Calculated properties

Calculations on the Mg-Ni-Ag compound Mg2NiAg [Fm-3m, #225] with DFT-LDA yield a lowest zone-center optical phonon frequency (negative if imaginary) of 109.7 cm^-1.